Computed values

K$_{14}$Fe$_{4}$O$_{13}$ [P2$_{1}$/c]; r2SCAN+U; elastic stiffness C44 17.9 GPa; elastic stiffness C55 18.9 GPa; elastic stiffness C66 20.8 GPa; elastic stiffness C15 1.7 GPa; elastic stiffness C25 0.3 GPa; elastic stiffness C35 1.4 GPa
BaMg$_{2}$AuIn [I4mm]; DFT-r2SCAN (remark: elastically unstable); elastic stiffness C11 42.3 GPa; elastic stiffness C12 44.1 GPa; elastic stiffness C13 40.1 GPa; elastic stiffness C33 50.2 GPa; elastic stiffness C44 23.0 GPa; elastic stiffness C66 16.3 GPa
CoFeTi$_{4}$S$_{8}$ [P-1]; DFT-r2SCAN; elastic stiffness C44 53.7 GPa; elastic stiffness C55 58.9 GPa; elastic stiffness C66 56.9 GPa; elastic stiffness C14 -2.5 GPa; elastic stiffness C15 -2.2 GPa; elastic stiffness C16 7.6 GPa
(ClF$_{2}$)(BF$_{4}$) [P2$_{1}$/c]; r2SCAN+rVV10; elastic stiffness C46 3.2 GPa
MnBPO$_{4}$(OH)$_{2}$ [P3$_{1}$21]; r2SCAN+U; elastic stiffness C11 151 GPa; elastic stiffness C12 54.2 GPa; elastic stiffness C13 57.1 GPa; elastic stiffness C33 159 GPa; elastic stiffness C44 34.4 GPa; elastic stiffness C14 -0.7 GPa
A15 W3Si [Pm-3n]; DFT-r2SCAN; elastic stiffness C11 568 GPa; elastic stiffness C12 162 GPa; elastic stiffness C44 126 GPa
Y$_{5}$GaS$_{5}$ [C2/m]; DFT-r2SCAN; elastic stiffness C44 34.2 GPa; elastic stiffness C55 51.6 GPa; elastic stiffness C66 35.8 GPa; elastic stiffness C15 -12.1 GPa; elastic stiffness C25 -0.9 GPa; elastic stiffness C35 15.1 GPa
Sc$_{2}$PtSn [P2$_{1}$/m]; DFT-r2SCAN; elastic stiffness C46 2.7 GPa
Ba$_{2}$Pb [Pnma]; DFT-r2SCAN; elastic stiffness C11 23.6 GPa; elastic stiffness C12 14.3 GPa; elastic stiffness C13 13.6 GPa; elastic stiffness C22 36.8 GPa; elastic stiffness C23 17.3 GPa; elastic stiffness C33 38.3 GPa
Sc$_{3}$AlO [Cmcm]; DFT-r2SCAN; elastic stiffness C44 88.5 GPa; elastic stiffness C55 76.0 GPa; elastic stiffness C66 83.5 GPa
Y$_{5}$Mg [Cm]; DFT-r2SCAN; elastic stiffness C46 0.0 GPa
MnAuO3 [P21/m]; r2SCAN+U; elastic stiffness C46 7.6 GPa
Y2RuZn6 [P-3m1]; DFT-r2SCAN; elastic stiffness C11 140 GPa; elastic stiffness C12 64.5 GPa; elastic stiffness C13 77.6 GPa; elastic stiffness C33 139 GPa; elastic stiffness C44 41.8 GPa; elastic stiffness C14 36.2 GPa
Sr$_{2}$CrO$_{5}$ [C2/m]; DFT-r2SCAN (remark: elastically unstable); elastic stiffness C44 -28.1 GPa; elastic stiffness C55 15.3 GPa; elastic stiffness C66 0.3 GPa; elastic stiffness C15 9.1 GPa; elastic stiffness C25 -0.4 GPa; elastic stiffness C35 -11.8 GPa
Na$_{3}$BiO$_{4}$ [P2/c]; DFT-r2SCAN; elastic stiffness C44 48.2 GPa; elastic stiffness C55 47.3 GPa; elastic stiffness C66 37.7 GPa; elastic stiffness C15 8.8 GPa; elastic stiffness C25 -9.1 GPa; elastic stiffness C35 -3.3 GPa
V$_{3}$O$_{4}$F$_{2}$ [Pmn2$_{1}$]; r2SCAN+U; elastic stiffness C44 168 GPa; elastic stiffness C55 93.0 GPa; elastic stiffness C66 87.0 GPa